Calculated properties

Compound & Symmetry & System & Functional & Remark & Result \\
\hline
CoP$_{3}$ (cobalt triphosphide) & Im$\bar{3}$ & - & r2SCAN & - & mean Co on-site force constant 336 N/m; mean P on-site force constant 239 N/m \\
LiN$_{2}$O$_{6}$Tl & C2/c & - & r2SCAN & - & effective hole mass along a direction tilted 24° from the normal to the a–b plane 2.7 mₑ; hole mass along an axis tilted 6° from [10$\bar{1}$] 7.1 mₑ; m$_{h}$* along b 7.5 mₑ \\
Ir$_{2}$O$_{6}$Sr (2$\bar{1}$$\bar{1}$4) & P$\bar{3}$1m & terminated by SrO (out of SrIr$_{2}$O$_{2}$) over 2 O, Ir$_{2}$O (out of SrIr$_{2}$O$_{2}$) and 2 O & r2SCAN & - & calculated band gap at the surface 0.21 eV \\
OSSb & I4/mmm & +2% strain along the [110] axis, no transverse cell relaxation & r2SCAN-L & - & density of states within about 0.2 eV of the Fermi energy 0.097 states/eV per atom \\
tetragonal GaMn$_{3}$ & - & - & MACE-MPA-0 (machine-learned potential) & not the ground state; doubtful: it relaxed to a cell whose proportions differ from the given one's by over 8% & formation enthalpy -0.1 eV/atom \\
Al$_{4}$BaO$_{7}$ & Pnma & negative charge carriers (e⁻) & HSE06 + SOC & - & S at carrier concentration 1e+18 cm⁻³ and T = 900 K -524 uV/K; S at carrier concentration 1e+19 cm⁻³ and T = 900 K -328 uV/K; S at carrier concentration 1e+20 cm⁻³ and T = 900 K -149 uV/K \\
Ge$_{7}$H$_{18}$O$_{23}$ & R3 & - & HSE06+D3 & - & calculated minimum direct band gap 5.57 eV; density ρ 3.18 g cm⁻³; decomposition energy (negative if stable) 82 meV per atom \\
Cu$_{2}$Sc$_{2}$Zn$_{15}$ & R$\bar{3}$m & - & r2SCAN & - & reflection dip wavelength λ$_{dip}$ 560 nm; reflectance at the dip minimum 51 % \\
GeLiNbO$_{5}$ & Pnma & - & r2SCAN & - & 2p-projected electron count per O site in the occupied bands 5.0; occupied O 2p band centre relative to the VBM -2.11 eV \\
Bi2FeGaO6 & P1 & - & r2SCAN+U & - & spontaneous polarization 153 μC/cm2; ferroelectric switching barrier (upper bound) 112 meV per atom; polar well depth ΔE per atom (upper bound) 112 meV per atom; ideal polarisation reversal field (upper limit) 24.7 MV/cm; energy difference ΔE (non-polar reference minus polar structure) 112 meV per atom \\
NbNi$_{2}$Rh$_{6}$ & C2/m & - & r2SCAN & - & calculated E$_{gap}$ 0.0 eV \\
Al$_{2}$Mo$_{5}$Ti & R$\bar{3}$m & neutral Va$_\text{Al}$ center, pure-element reservoirs, 32-atom supercell & PET-OMAD-S (machine-learned potential) & - & E$_{form}$ 2.0 eV \\
Cd$_{3}$Mg$_{2}$Se$_{4}$Te & R3m & - & PET-OMAD-S+D3(BJ) (machine-learned potential) & - & formation enthalpy -0.7 eV/atom \\
In$_{4}$N$_{5}$Sc (010) & Cm & slab thickness = 3.5 Å & r2SCAN & - & surface ionization potential (IP) 4.8 eV \\
Ag$_{3}$Al$_{2}$AuHg$_{2}$Sc$_{8}$ & Cm & - & PET-MAD-S 1.6 (machine-learned potential) & - & incompressibility 82 GPa \\
CaIn$_{2}$O$_{4}$ (calcium indate) & Cmcm & +1.5% biaxial (100) strain at constant perpendicular cell length & HSE06 & - & wavenumber of the lowest-lying optical phonon at the Brillouin zone centre (negative if imaginary) 50.54 cm⁻¹ \\